Calculated properties

With PBEsol+DMFT, we obtain for Nb2AuC (P63/mmc) an electronic heat capacity coefficient of 5.308 mJ/(mol K²).
With PBEsol+DMFT, we obtain for RhPt3 (P4/nmm, tetragonal) an electronic heat capacity coefficient of 17.472 mJ/(mol K²).
Calculations on Hf3FeCo2 (P-3m1, trigonal) with PBEsol+DMFT yield an electronic heat capacity coefficient of 26.604 mJ/(mol K²).
With PBEsol+DMFT, we obtain for the (100) surface plane of YFe4Si2 (P4_2/mnm, tetragonal) (7.0 Å thick film) an electronic heat capacity coefficient of 105.77 mJ/(mol K²).
With PBEsol+DMFT, we obtain for Ni3Cu2Ga (P2/m, monoclinic) an electronic heat capacity coefficient of 11.580 mJ/(mol K²).
With PBEsol+DMFT, we obtain for Sc6RuTe2 (P-62m, hexagonal) an electronic heat capacity coefficient of 22.140 mJ/(mol K²).
With PBEsol+DMFT, we obtain for Heusler NbCo2Al (Fm-3m) (+3% shear strain between [001] and [110]) an electronic heat capacity coefficient of 26.832 mJ/(mol K²).
With PBEsol+DMFT, we obtain for CoGeSTe (Cm) (on the lattice of SnGeSTe) an electronic heat capacity coefficient of 41.72 mJ/(mol K²).
Calculations on Hf5NbC3 (P31m) with PBEsol+DMFT yield an electronic heat capacity coefficient of 17.442 mJ/(mol K²).
Calculations on A15 Nb3In (at p = 6 GPa) with PBEsol+DMFT yield an electronic heat capacity coefficient of 20.224 mJ/(mol K²).
With PBEsol+DMFT, we obtain for CoNi3 (I4/mmm) an electronic heat capacity coefficient of 110.40 mJ/(mol K²).
Calculations on Cd4Cu2S5O (C2/m, monoclinic) (fixed Ca4Cu2S5O cell) with PBEsol+DMFT yield an electronic heat capacity coefficient of 1.75 mJ/(mol K²).
With PBEsol+DMFT, we obtain for beta-MoGe2 (I4/mmm) an electronic heat capacity coefficient of 1.299 mJ/(mol K²).
Calculations on CoSiGe (F-43m, cubic) with PBEsol+DMFT yield an electronic heat capacity coefficient of 3.474 mJ/(mol K²).
With PBEsol+DMFT, we obtain for Ni2CoPb (F-43m, cubic) (fixed Ni2CoSn cell) an electronic heat capacity coefficient of 9.204 mJ/(mol K²).
Calculations on V4Cr2N3 (C2, monoclinic) (fixed Nb2V4N3 cell) with PBEsol+DMFT yield an electronic heat capacity coefficient of 44.451 mJ/(mol K²).
With PBEsol+DMFT, we obtain for IrRhHgGa (F-43m) an electronic heat capacity coefficient of 3.616 mJ/(mol K²).
Calculations on Pd5Ag3 (Fmmm, orthorhombic) with PBEsol+DMFT yield an electronic heat capacity coefficient of 10.256 mJ/(mol K²).
Calculations on CoPtGeSi (Pmc2_1, orthorhombic) with PBEsol+DMFT yield an electronic heat capacity coefficient of 2.608 mJ/(mol K²).
With PBEsol+DMFT, we obtain for HfV2S4Se2 (P-3m1, trigonal) (fixed HfZr2S4Se2 cell) an electronic heat capacity coefficient of 122.40 mJ/(mol K²).
With PBEsol+DMFT, we obtain for CrIr3 (Pm-3m) (+1.5% biaxial strain in the (110) plane, other dimensions held) an electronic heat capacity coefficient of 19.904 mJ/(mol K²).
With PBEsol+DMFT, we obtain for TaNbAl (I4mm, tetragonal) an electronic heat capacity coefficient of 8.367 mJ/(mol K²).
With PBEsol+DMFT, we obtain for NbO-type MoN an electronic heat capacity coefficient of 2.262 mJ/(mol K²).
With PBEsol+DMFT, we obtain for CoSn2 (I4/mcm, tetragonal) (uniaxially strained by +1% along [100]) an electronic heat capacity coefficient of 4.692 mJ/(mol K²).
Calculations on inverse perovskite Ti3InN with PBEsol+DMFT yield an electronic heat capacity coefficient of 14.590 mJ/(mol K²).
Calculations on HfV5C3N3 (P3m1, trigonal) with PBEsol+DMFT yield an electronic heat capacity coefficient of 20.28 mJ/(mol K²).
Calculations on the (11-20) surface of IrCo3 (P-6m2) (3.9 Å film) with PBEsol+DMFT yield an electronic heat capacity coefficient of 134.84 mJ/(mol K²).
Calculations on Rh3Ni2 (C2/m) with PBEsol+DMFT yield an electronic heat capacity coefficient of 26.735 mJ/(mol K²).
Calculations on Co2AgAl (P4/mmm, tetragonal) with PBEsol+DMFT yield an electronic heat capacity coefficient of 48.72 mJ/(mol K²).
Calculations on ScNbP (Pnma, orthorhombic) with PBEsol+DMFT yield an electronic heat capacity coefficient of 3.501 mJ/(mol K²).
Calculations on HfMgTi2P2 (I4mm) with PBEsol+DMFT yield an electronic heat capacity coefficient of 16.668 mJ/(mol K²).
With PBEsol+DMFT, we obtain for CrRh4 (I4/m, tetragonal) an electronic heat capacity coefficient of 22.325 mJ/(mol K²).